Computed values

Y7Mg2Co2 intermetallic [Imm2] by r2SCAN -> energy above hull 81 meV/atom, cohesive energy 3.80 eV/atom, states at Fermi level 0.74 per eV per atom, unenhanced Sommerfeld coefficient 19.1 mJ/(mol K²), density 4.34 g/cm³
NaTaWN4 (sodium tantalum tungsten nitride) [Pnma] by PET-MAD, harmonic, at constant volume, on a structure that the potential relaxed and DFT didn't -> harmonic heat capacity at 298 K by a learned potential 128.8 J/(mol K)
AgCuBr6 (silver copper bromide) [R-3] by PBEsol+DMFT -> electronic heat capacity coefficient γ 5.224 mJ/(mol K²)
YSi3N5 [P2_12_12_1] by r2SCAN -> vibrational entropy (50 K) 5.4 J/(mol K), vibrational entropy (100 K) 23.4 J/(mol K), vibrational entropy (200 K) 69.3 J/(mol K), vibrational entropy (298 K) 115.2 J/(mol K), vibrational entropy (600 K) 229.5 J/(mol K), vibrational entropy (1000 K) 332.1 J/(mol K)
Ba3SrRu2O9 [C2/c] by r2SCAN -> vibrational entropy (50 K) 51 J/(mol K), vibrational entropy (100 K) 136 J/(mol K), vibrational entropy (200 K) 285 J/(mol K), vibrational entropy (298 K) 399 J/(mol K), vibrational entropy (600 K) 633 J/(mol K), vibrational entropy (1000 K) 818 J/(mol K)
CoSeBr [Pmmn], sheet, 2 layers by PBEsol+DMFT -> electronic heat capacity coefficient γ 3.594 mJ/(mol K²)
Ca3NbO4 (calcium niobium oxide) [P2/c] by PBEsol+DMFT -> electronic heat capacity coefficient γ 4.904 mJ/(mol K²)
LaRh2Zn3 intermetallic [P6/mmm], -1% uniaxial strain parallel to [1-100] by PBEsol+DMFT -> electronic heat capacity coefficient γ 8.190 mJ/(mol K²)
Sr2ZnIrO6 (strontium zinc iridium oxide) [I4/m] by r2SCAN -> vibrational entropy (50 K) 20 J/(mol K), vibrational entropy (100 K) 71 J/(mol K), vibrational entropy (200 K) 167 J/(mol K), vibrational entropy (298 K) 242 J/(mol K), vibrational entropy (600 K) 397 J/(mol K), vibrational entropy (1000 K) 520 J/(mol K)
Co3BSn [Pm-3m], [001]–[110] shear strain: +1.5% by PBEsol+DMFT -> electronic heat capacity coefficient γ 8.775 mJ/(mol K²)
Pd6CuAu intermetallic [P2/m], constrained to the Ni6CuAu lattice by PBEsol+DMFT -> electronic heat capacity coefficient γ 23.008 mJ/(mol K²)
orthorhombic zirconium ruthenium phosphide (ZrRuP) by r2SCAN -> vibrational entropy (50 K) 4.5 J/(mol K), vibrational entropy (100 K) 21.6 J/(mol K), vibrational entropy (200 K) 56.4 J/(mol K), vibrational entropy (298 K) 81.9 J/(mol K), vibrational entropy (600 K) 131.4 J/(mol K), vibrational entropy (1000 K) 169.2 J/(mol K)